Calculated properties

Q: What does PET-MAD-S 1.6 (machine-learned potential) give for FrRb2Br3 (P-3m1)?
A: The volume of the unit cell (6 atoms) is 270.4 Å³.

Task: estimate the MACE-MPA-0 (machine-learned potential) result for LiSmS2 (Fd-3m).
Answer: cell volume (Z = 16) 1398 Å³

Q: What does r²SCAN+D3(BJ) give for PdNb₂S₃Se₃ (No. 8)?
A: The conventional cell volume is 370.8 Å³ and the number of formula units Z is 2.

Task: estimate the r²SCAN+rVV10 result for Sr₃H₃I₂Br (No. 129).
Answer: volume of the unit cell (18 atoms) 440.5 Å³

Q: What does MACE-MPA-0 (machine-learned potential) give for CuAgInSn (No. 156)?
A: The cell volume (4 atoms) is 89.90 Å³ and the volume per atom is 22.47 Å³.

Task: estimate the r²SCAN+U result for Ti₂O₃ (dititanium trioxide) (No. 15).
Answer: volume of the conventional unit cell (20 atoms) 216.8 Å³ and volume per atom 10.84 Å³

Task: estimate the r²SCAN+D3(BJ) result for BaAg₂Al (No. 166).
Answer: volume of the unit cell (hexagonal axes) 315.4 Å³ and number of formula units Z 3

Q: What does AM05 give for Heusler TiRu₂Al?
A: The volume of the unit cell is 218.1 Å³, the number of formula units Z is 4 and the volume per atom is 13.63 Å³.

Task: estimate the DFT-LDA result for Sr₂HfZrO₆ (No. 123).
Answer: unit-cell volume 136.0 Å³ and number of atoms in the cell 10

Q: What does r2SCAN meta-GGA give for Nb₂Pd₃Ag (No. 99)?
A: The unit cell volume is 97.45 Å³ and the number of formula units Z is 1.

Q: What does r2SCAN meta-GGA give for SrNi₂P₄ (No. 70)?
A: The cell volume V is 933.5 Å³ and the number of atoms in the cell is 56.

Q: What does MACE-MPA-0+D3(BJ) (machine-learned potential) give for YLuCu2Te4 (P2/m)?
A: The cell volume is 210.3 Å³ and the number of atoms in the cell is 8.